Computed values

Crystal  Symmetry  Case  Method  Remark  Result  experiment
In2GaF5  I4mm  -  rVV10  -  lowest optical phonon at the zone centre (negative if imaginary) 38.39 cm⁻¹  -
CaCoIr  Imma  -  r2SCAN  -  colour CIELAB (L*) 81; colour CIELAB (a*) -1; colour CIELAB (b*) 2; colour CIELAB (C*) 2  -
PtP₂(110)/PtO₂(100) junction  -  -  r2SCAN+rVV10  -  work of separation 3.03 J/m²; shortest distance across 1.60 Å; interface dipole -2.20 eV  -
amorphous indium-oxygen (40 at.% In and 60 at.% O)  -  substitutional molybdenum impurity at the indium site, mean over sites  HSE06  this method failed its lab check; a learned potential made the glass  effective correlation energy U (charge +2) 0.79 eV  -
K₂HgSiSe₄  I4̄2m  -  BLYP  -  formation energy -0.89 eV/atom  -
Rb₂NaZrCl₆  Fm3̄m  -  r2SCAN+rVV10  -  site moments (Zr) 0.55 μB  -
CaAu₃Zn₃ (0001)  P6₃/m  4.2 Å film  HSE12  doubtful: it includes the strain energy of another functional's geometry  surface energy 0.82 J/m2  -
B2CTe  I-42d  at 5 GPa  PET-OMat-S (machine-learned potential)  -  volume 11.3 Å³/atom  -
La3YO6  Ia-3  N on O's site  r2SCAN with HSE06 band edges  -  zero phonon line (electron capture at charge 0) 2.34 eV  -
BaSrNi₄Ge₂ (101̄1)  P6̄m2  top layer a half-occupied layer of Ni, then Ni and Sr  r2SCAN  -  work function 3.16 eV  -
stannite Cu₂HgSiTe₄  I4̄2m  substitutional fluorine impurity at the tellurium site, in the growth that favours it most  r2SCAN+rVV10 with HSE06 band edges  -  formation energy with Fermi level at valence band top (charge +1) 1.34 eV; formation energy with Fermi level at valence band top (charge -1) 2.73 eV  -
La3Au3Sb4  I-43d  -  r2SCAN+rVV10  -  shear modulus 42.6 GPa; Young's modulus 109 GPa; Poisson ratio 0.28; density 9.47 g/cm³; hydrostatic bulk modulus 81.9 GPa; universal anisotropy index 0.01  -
NaBa₄Sb₃O₁₂  Im3̄m  -  PBEsol  -  static dielectric constant 26.8  static permittivity = 14.8 (cubic, at 1 MHz)
a-TaSiLaOx (Ta:Si:La = 79:12:9)  -  -  r2SCAN+rVV10  a learned potential made the glass  harmonic heat capacity (500 K) 0.370 J/(g K); harmonic heat capacity (600 K) 0.385 J/(g K)  -
GaBO₃(101̄4)/TiO₂(100) (P4₂/mnm) junction  -  -  r2SCAN+rVV10  -  work of separation 0.866 J/m²; shortest distance across 1.83 Å; interface dipole 0.178 eV  -
Se₂Te  C2  -  M06-SX  -  calculated smallest direct gap 1.648 eV  -
Gd2Mo2O7  I41/a  -  r2SCAN+U  -  shear modulus 90 GPa; Young's modulus 234 GPa  -
C₈H₂ClIN₂S₂Se₂  Pc  -  r2SCAN+rVV10  -  electron mass (along b) 3.1 m_e; electron mass (at 11° from a) 12 m_e; electron mass (at 11° from the normal to the ab plane) 39 m_e  -
Zr₁₂In₃Al  P4/mmm  -  r2SCAN  -  width of hyperbolic range 0.00 eV; mean interband ε2 from 800 to 2500 nm 50  -
NbCrNi  Amm2  -  r2SCAN+SOC  -  spin magnetisation 0.14 T  -
LiCa2TcN4  Pmn21  -  r2SCAN  -  electron mass (along a) 1.7 m_e; electron mass (along b) 2.5 m_e; electron mass (along c) 3.8 m_e  -
Zr₃TiC₄  R3̄m  -  r2SCAN  -  magnetic moment 0.00 μB/atom  -
WRu₆Ti₅  Cmmm  on the lattice of WRu6Al5  r2SCAN  -  bulk modulus 322 GPa  -
LiNbO3-type LiTaO₃  -  -  PBEsol  -  calculated smallest direct gap 3.818 eV  smallest direct gap = 4.9 eV (298 K)